DFT results

TaRh (space group P4/mmm), on the lattice of VRh by HSE12 -> density of states within about 0.2 eV of the Fermi energy 0.481 states/eV per atom, mean magnitude of the group velocity on the Fermi surface 9.383 10⁵ m/s
HfTa3C2N2 (space group P3m1) by HSE -> density of states within about 0.2 eV of the Fermi energy 0.281 states/eV per atom
(110) Co5GaAl4 surface (space group P4/mmm), 8.0 Å film by GGA-PBEsol -> density of states within about 0.2 eV of the Fermi energy 0.747 states/eV per atom
TiPdGe (space group P-62m), -1% uniaxial strain along [1-100] by LDA -> density of states within about 0.2 eV of the Fermi energy 0.574 states/eV per atom